First-principles data

At the hybrid DFT (HSE06) level, ScAgSi in P-6m2 shows a unit cell volume of 52.57 Å³, a number of formula units Z of 1 and a volume per atom of 17.52 Å³.